First-principles data

According to r²SCAN, Ba5Pt2O9(O2) in C2/c has an elastic modulus c44 of 35.3 GPa, an elastic modulus c55 of 31.9 GPa, an elastic modulus c66 of 35.2 GPa, an elastic modulus c15 of 5.8 GPa, an elastic modulus c25 of 2.1 GPa and an elastic modulus c35 of 7.7 GPa.
At the r2SCAN+rVV10 level, hexagonal CaAs in No. 194 shows an elastic modulus c11 of 100 GPa, an elastic modulus c12 of 41.3 GPa, an elastic modulus c13 of 22.3 GPa, an elastic modulus c33 of 113 GPa and an elastic modulus c44 of 35.5 GPa.
According to r2SCAN+U, Fe3B7O13I in R3c has an elastic modulus c11 of 278 GPa, an elastic modulus c12 of 88.5 GPa, an elastic modulus c13 of 91.8 GPa, an elastic modulus c33 of 253 GPa, an elastic modulus c44 of 87.2 GPa and an elastic modulus c14 of -10.6 GPa.
According to r²SCAN, rhombohedral CeB2C in No. 166 has an elastic modulus c11 of 399 GPa, an elastic modulus c12 of 56.9 GPa, an elastic modulus c13 of 61.9 GPa, an elastic modulus c33 of 268 GPa, an elastic modulus c44 of 91.8 GPa and an elastic modulus c14 of 0.0 GPa.